When GaIn<sub>6</sub>P<sub>2</sub>As<sub>5</sub> in R3m, no. 160 is calculated with BEEF-vdW (remark: doubtful: it includes the strain energy of another functional's geometry), the E<sub>f</sub> is -0.20 eV/atom.

When In<sub>3</sub>AgPd<sub>4</sub>Sr<sub>2</sub> in P-4m2, no. 115 is calculated with r2SCAN, the density of states at the Fermi level is 0.46 per eV per atom.

When a C-for-N substitution in Fe<sub>2</sub>Ca<sub>2</sub>Ge<sub>2</sub>N in C2/m, no. 12 (on 1 of 4 sublattice sites) is calculated with r²SCAN+rVV10, the density of electronic states g(E) within roughly 0.4 eV on either side of the Fermi level is 0.440 states/eV per atom.

We ran HSE06 on monoclinic hafnium molybdate in C2/c, no. 15 and found that its calculated energy gap is 4.44 eV.

When RhMgGe in P4/nmm, no. 129 is calculated with r2SCAN, the Rh–Ge nearest-neighbor distance is 2.51 Å and the Mg–Ge nearest-neighbor distance is 2.76 Å.

We ran HSE06 on MgFeAlO4 in Imma (remark: not the ground state) and found that its cell volume per atom is 9.9 A^3/atom.

When ZnPr in Pm-3m, no. 221 is calculated with r2SCAN, the bare conduction-electron plasma energy E<sub>p</sub> is 4.43 eV, the lowest plasmon energy is 12.03 eV, the −ε′/ε″ (633 nm) is 0.11, the absorptance averaged over the solar spectrum in the opaque limit is 42 %, the visible light transmittance of a 10 nm film is 22 % and the average interband ε₂ between 800 and 2500 nm is 26.

We ran r²SCAN+U+rVV10 on In2CrCl4 in I4/mmm and found that its barycentre of the filled part of the Cl 3p band referenced to the Fermi energy is -4.84 eV.

We ran r2SCAN on a neutral S monovacancy in Sc<sub>2</sub>CaS<sub>4</sub> in Pnma, no. 62 (in the sulfur-rich limit) and found that its formation enthalpy is 4.07 eV.

When HfPd9Ag2 in P4/mmm is calculated with r2SCAN, the EFG V<sub>zz</sub> (Hf) is -2.69 ×10²¹ V/m², the hafnium electric field gradient (EFG) asymmetry parameter is 0.00, the magnitude of C<sub>Q</sub>(Hf) is 220 MHz, the highest-frequency Hf NQR line is 47.0 MHz, the EFG V<sub>zz</sub> (Ag) is 0.62 ×10²¹ V/m² and the silver electric field gradient (EFG) asymmetry parameter is 0.00.

When AgMg<sub>5</sub> in P-62m, no. 189 is calculated with r2SCAN, the ρλ along the worst axis is 16.8 ×10⁻¹⁶ Ω m².

When WMo2Se6 in P-6m2 is calculated with RPA@r²SCAN, the E<sub>f</sub> is -0.69 eV/atom.